formula	space group	case	theory	remark	result
wurtz-stannite Ag2CdGeS4	-	hole-type charge carriers	HSE06 + SOC	-	Seebeck coefficient at 900 K (doping 1e+18 per cm³) 710 μV/K; Seebeck coefficient at 900 K (doping 1e+19 per cm³) 512 μV/K; Seebeck coefficient at 900 K (doping 1e+20 per cm³) 319 μV/K; Seebeck coefficient at 900 K (doping 1e+21 per cm³) 150 μV/K
Ba(BrO3)2·H2O	C2/c	electrons	r2SCAN + SOC	-	Seebeck coefficient at 900 K (doping 1e+18 per cm³) -750 μV/K; Seebeck coefficient at 900 K (doping 1e+19 per cm³) -552 μV/K; Seebeck coefficient at 900 K (doping 1e+20 per cm³) -354 μV/K; Seebeck coefficient at 900 K (doping 1e+21 per cm³) -159 μV/K
CdC6O4Cl2·3H2O	C2/c	hole-type charge carriers	HSE06 + SOC	The holes are so heavy that they may hop rather than move in bands, which the calculation assumes	Seebeck coefficient at 900 K (doping 1e+18 per cm³) 766 μV/K; Seebeck coefficient at 900 K (doping 1e+19 per cm³) 568 μV/K; Seebeck coefficient at 900 K (doping 1e+20 per cm³) 369 μV/K; Seebeck coefficient at 900 K (doping 1e+21 per cm³) 165 μV/K
Ba2YTaO6	Fm-3m	electrons	HSE06 + SOC	-	Seebeck coefficient at 900 K (doping 1e+18 per cm³) -725 μV/K; Seebeck coefficient at 900 K (doping 1e+19 per cm³) -527 μV/K; Seebeck coefficient at 900 K (doping 1e+20 per cm³) -332 μV/K; Seebeck coefficient at 900 K (doping 1e+21 per cm³) -156 μV/K
Be1 Cd1 Se2	I-42d	conduction-band electrons	r2SCAN + SOC	-	Seebeck coefficient at 900 K (doping 1e+18 per cm³) -429 μV/K; Seebeck coefficient at 900 K (doping 1e+19 per cm³) -238 μV/K; Seebeck coefficient at 900 K (doping 1e+20 per cm³) -90 μV/K
Ba2OI2	Ibam	electrons	r2SCAN + SOC	-	Seebeck coefficient at 900 K (doping 1e+18 per cm³) -558 μV/K; Seebeck coefficient at 900 K (doping 1e+19 per cm³) -361 μV/K; Seebeck coefficient at 900 K (doping 1e+20 per cm³) -176 μV/K
Ba1 Ga2 S2 Se2	Cccm	conduction-band electrons	r2SCAN + SOC	-	Seebeck coefficient at 900 K (doping 1e+18 per cm³) -541 μV/K; Seebeck coefficient at 900 K (doping 1e+19 per cm³) -345 μV/K; Seebeck coefficient at 900 K (doping 1e+20 per cm³) -171 μV/K; Seebeck coefficient at 900 K (doping 1e+21 per cm³) -73 μV/K
BaNbF7	P21/m	electrons	HSE06 + SOC	The electrons are so heavy that they may hop rather than move in bands, which the calculation assumes	Seebeck coefficient at 900 K (doping 1e+18 per cm³) -857 μV/K; Seebeck coefficient at 900 K (doping 1e+19 per cm³) -659 μV/K; Seebeck coefficient at 900 K (doping 1e+20 per cm³) -460 μV/K; Seebeck coefficient at 900 K (doping 1e+21 per cm³) -260 μV/K
elpasolite Rb2KGaF6	-	hole-type charge carriers	r2SCAN + SOC	The holes are so heavy that they may hop rather than move in bands, which the calculation assumes	Seebeck coefficient at 900 K (doping 1e+18 per cm³) 919 μV/K; Seebeck coefficient at 900 K (doping 1e+19 per cm³) 721 μV/K; Seebeck coefficient at 900 K (doping 1e+20 per cm³) 522 μV/K; Seebeck coefficient at 900 K (doping 1e+21 per cm³) 323 μV/K
ordered Mg0.5Cd0.5Se	P-4m2	conduction-band electrons	r2SCAN + SOC	-	Seebeck coefficient at 900 K (doping 1e+18 per cm³) -415 μV/K; Seebeck coefficient at 900 K (doping 1e+19 per cm³) -225 μV/K; Seebeck coefficient at 900 K (doping 1e+20 per cm³) -81 μV/K
HgGa4As4S	R3m	holes	HSE06 + SOC	-	Seebeck coefficient at 900 K (doping 1e+18 per cm³) 580 μV/K; Seebeck coefficient at 900 K (doping 1e+19 per cm³) 389 μV/K; Seebeck coefficient at 900 K (doping 1e+20 per cm³) 216 μV/K; Seebeck coefficient at 900 K (doping 1e+21 per cm³) 101 μV/K
Bi4 Ge1 Se7	P-3m1	conduction-band electrons	HSE06 + SOC	-	Seebeck coefficient at 900 K (doping 1e+19 per cm³) -171 μV/K; Seebeck coefficient at 900 K (doping 1e+20 per cm³) -112 μV/K
Sc2Ti2O7	C2/m	electrons	r2SCAN + SOC	-	Seebeck coefficient at 900 K (doping 1e+18 per cm³) -850 μV/K; Seebeck coefficient at 900 K (doping 1e+19 per cm³) -652 μV/K; Seebeck coefficient at 900 K (doping 1e+20 per cm³) -454 μV/K; Seebeck coefficient at 900 K (doping 1e+21 per cm³) -256 μV/K
Ba2 O7 Sr1 Ti2	I4/mmm	hole-type charge carriers	HSE06 + SOC	-	Seebeck coefficient at 900 K (doping 1e+18 per cm³) 886 μV/K; Seebeck coefficient at 900 K (doping 1e+19 per cm³) 688 μV/K; Seebeck coefficient at 900 K (doping 1e+20 per cm³) 490 μV/K; Seebeck coefficient at 900 K (doping 1e+21 per cm³) 291 μV/K
MgAl2Se4	I-4	electrons	r2SCAN + SOC	-	Seebeck coefficient at 900 K (doping 1e+18 per cm³) -609 μV/K; Seebeck coefficient at 900 K (doping 1e+19 per cm³) -412 μV/K; Seebeck coefficient at 900 K (doping 1e+20 per cm³) -231 μV/K; Seebeck coefficient at 900 K (doping 1e+21 per cm³) -91 μV/K
MgZn2O3	Immm	electrons	HSE06 + SOC	-	Seebeck coefficient at 900 K (doping 1e+18 per cm³) -469 μV/K; Seebeck coefficient at 900 K (doping 1e+19 per cm³) -275 μV/K; Seebeck coefficient at 900 K (doping 1e+20 per cm³) -108 μV/K
Hg2BeTe3	Cmc21	holes	HSE06 + SOC	-	Seebeck coefficient at 900 K (doping 1e+18 per cm³) 559 μV/K; Seebeck coefficient at 900 K (doping 1e+19 per cm³) 372 μV/K; Seebeck coefficient at 900 K (doping 1e+20 per cm³) 197 μV/K; Seebeck coefficient at 900 K (doping 1e+21 per cm³) 64 μV/K
Ag1 Ga1 Ge1 Se4	I-4	hole-type charge carriers	HSE06 + SOC	-	Seebeck coefficient at 900 K (doping 1e+18 per cm³) 794 μV/K; Seebeck coefficient at 900 K (doping 1e+19 per cm³) 596 μV/K; Seebeck coefficient at 900 K (doping 1e+20 per cm³) 398 μV/K; Seebeck coefficient at 900 K (doping 1e+21 per cm³) 201 μV/K
Cu2ZnSiSe4	I-42m	holes	HSE06 + SOC	-	Seebeck coefficient at 900 K (doping 1e+18 per cm³) 702 μV/K; Seebeck coefficient at 900 K (doping 1e+19 per cm³) 504 μV/K; Seebeck coefficient at 900 K (doping 1e+20 per cm³) 314 μV/K; Seebeck coefficient at 900 K (doping 1e+21 per cm³) 160 μV/K
S2 Sb2 Se1	C2/m	hole-type charge carriers	HSE06 + SOC	-	Seebeck coefficient at 900 K (doping 1e+18 per cm³) 664 μV/K; Seebeck coefficient at 900 K (doping 1e+19 per cm³) 469 μV/K; Seebeck coefficient at 900 K (doping 1e+20 per cm³) 278 μV/K; Seebeck coefficient at 900 K (doping 1e+21 per cm³) 124 μV/K
Na2 Se3 Zr1	C2/m	hole-type charge carriers	r2SCAN + SOC	-	Seebeck coefficient at 900 K (doping 1e+18 per cm³) 676 μV/K; Seebeck coefficient at 900 K (doping 1e+19 per cm³) 479 μV/K; Seebeck coefficient at 900 K (doping 1e+20 per cm³) 289 μV/K; Seebeck coefficient at 900 K (doping 1e+21 per cm³) 135 μV/K
ordered Ba0.2Ca0.8Se	C2/m	conduction-band electrons	r2SCAN + SOC	-	Seebeck coefficient at 900 K (doping 1e+18 per cm³) -639 μV/K; Seebeck coefficient at 900 K (doping 1e+19 per cm³) -441 μV/K; Seebeck coefficient at 900 K (doping 1e+20 per cm³) -248 μV/K; Seebeck coefficient at 900 K (doping 1e+21 per cm³) -81 μV/K
parakeldyshite (Na2ZrSi2O7)	P-1	holes	r2SCAN + SOC	-	Seebeck coefficient at 900 K (doping 1e+18 per cm³) 793 μV/K; Seebeck coefficient at 900 K (doping 1e+19 per cm³) 594 μV/K; Seebeck coefficient at 900 K (doping 1e+20 per cm³) 396 μV/K; Seebeck coefficient at 900 K (doping 1e+21 per cm³) 202 μV/K
B6 Ca1 Hf1 O18 Sr6	R-3	conduction-band electrons	HSE06 + SOC	-	Seebeck coefficient at 900 K (doping 1e+18 per cm³) -672 μV/K; Seebeck coefficient at 900 K (doping 1e+19 per cm³) -475 μV/K; Seebeck coefficient at 900 K (doping 1e+20 per cm³) -283 μV/K; Seebeck coefficient at 900 K (doping 1e+21 per cm³) -121 μV/K